Reported measurements

YH2 (fluorite type, Fm-3m, Z = 4) | lab-measured | unit-cell volume 140.5 Å³, or 11.71 Å³ per atom